| crystal | symmetry | system | method | remark | result |
|---|---|---|---|---|---|
| MgSnO$_{2}$ (0 1 0) | No. 40 | 9.3 Å film | HSE06 | - | mean NN distance 2.012 Å; height difference between the highest and lowest nuclei in the film 7.514 Å; closest atom–atom distance 1.947 Å |
| cesium metaphosphate (CsPO$_{3}$) | No. 62 | p-type transport | r²SCAN with spin–orbit coupling | The holes are so heavy that they may hop rather than move in bands, which the calculation assumes | largest ratio of power factor to scattering time at room temperature 8.6 ×10¹⁰ W/(m K² s); largest ratio of power factor to scattering time at 600 K 9.7 ×10¹⁰ W/(m K² s); largest ratio of power factor to scattering time at 900 K 8.8 ×10¹⁰ W/(m K² s) |
| CsBiHgTe$_{3}$ | No. 63 | - | r²SCAN+rVV10 | - | ⟨q$_{Bader}$⟩(Cs) 0.77 e; ⟨q$_{Bader}$⟩(Bi) 0.88 e; ⟨q$_{Bader}$⟩(Hg) 0.08 e; ⟨q$_{Bader}$⟩(Te) -0.58 e |
| NaSnN | No. 160 | - | HSE06+D3 | - | net spin moment 0.0 μB/atom |